* ZnMnSnO4 (P4122): r2SCAN+U electrons per atom (filled shells, Zn 3d) 9.9, band centre from the valence band top (filled shells, Zn 3d) -5.31 eV, electrons per atom (filled shells, Mn 3d) 5.2, band centre from the valence band top (filled shells, Mn 3d) -2.30 eV, electrons per atom (filled shells, Sn 5s) 0.7, band centre from the valence band top (filled shells, Sn 5s) -7.52 eV
* ZnBe₂S₃ (Fdd2, No. 43), S monovacancy, site 16b at 0.02 0.42 0.62, in the growth that favours it most: r2SCAN with HSE06 band edges formation energy with Fermi level in mid gap 1.97 eV